{"formula": "orthorhombic BaBiPZn2", "sg": "F222", "xc": "HSE06", "volume of the conventional unit cell [Å³]": 493.5, "number of atoms in the cell": 20}
{"formula": "Sc4ZrRh", "sg": "P4/mmm", "xc": "r2SCAN+SOC", "volume of the conventional unit cell [Å³]": 132.4, "number of formula units Z": 1}
{"formula": "Pb2SbNbO6", "sg": "Amm2", "xc": "MACE-MPA-0 (machine-learned potential)", "remark": "doubtful: it relaxed to a cell whose proportions differ from the given one's by over 8%", "volume of the conventional unit cell [Å³]": 345.1, "number of formula units Z": 2}
{"formula": "hcp tantalum", "sg": "P63/mmc", "xc": "PBEsol", "volume of the conventional unit cell (2 atoms) [Å³]": 36.23, "volume per atom [Å³]": 18.11}